According to SevenNet-l3i5 (machine-learned potential), La3Zn2Al in P4/mmm has a unit cell volume (6 atoms) of 161.1 Å³ and a volume per atom of 26.86 Å³.
At the r²SCAN+U level, MnFe6In3GaTiO18 in Pnn2 shows a unit cell volume (60 atoms) of 678.0 Å³ and a volume per atom of 11.30 Å³.
At the SevenNet-l3i5 (machine-learned potential) level, TiIr in Cmcm shows a unit cell volume (Z = 8) of 242.4 Å³.
At the SCAN+rVV10 level, LaPdIn in P-6m2 shows a unit cell volume of 75.01 Å³ and a number of atoms in the cell of 3.
At the GFN1-xTB (tight binding) level, Mo3ReS8 in Pmm2 (remark: doubtful: it relaxed to a cell whose proportions differ from the given one's by over 8%) shows a unit cell volume of 212.8 Å³, a number of atoms in the cell of 12 and a volume per atom of 17.73 Å³.
According to r²SCAN+rVV10, Cu2InAlS4 in I-42m has a unit cell volume of 311.5 Å³ and a number of formula units Z of 2.
According to HSE06, Li2PbGeTe3Se in Cm has a unit cell volume (16 atoms) of 475.1 Å³.
At the r²SCAN level, YZr2N3 in P-3m1 shows a unit cell volume of 76.56 Å³ and a number of formula units Z of 1.
At the HSE03 level, MnPdCuGe2 in I-4m2 shows a unit cell volume (Z = 2) of 163.8 Å³.
According to PET-OMat-S (machine-learned potential), rocksalt zinc oxide has a unit cell volume of 81.78 Å³ and a number of atoms in the cell of 8.
At the r²SCAN level, Ag3AuF6 in P21/c shows a unit cell volume of 299.4 Å³ and a number of formula units Z of 2.
At the PW91 level, HfMo2Nb2C5 in Imm2 shows a unit cell volume of 224.3 Å³ and a number of formula units Z of 2.
According to r²SCAN, ordered MgZr0.5Ti0.5O3 in I4mm has a unit cell volume of 269.9 Å³ and a number of atoms in the cell of 20.
According to r²SCAN, ReB2-type WB2 in P63/mmc has a unit cell volume (Z = 2) of 57.18 Å³.
According to r²SCAN+rVV10, Zn(BF4)F in C2/c has a unit cell volume (28 atoms) of 322.3 Å³ and a volume per atom of 11.51 Å³.
At the r²SCAN level, KMnRuO6 in P312 shows a unit cell volume of 129.3 Å³ and a number of atoms in the cell of 9.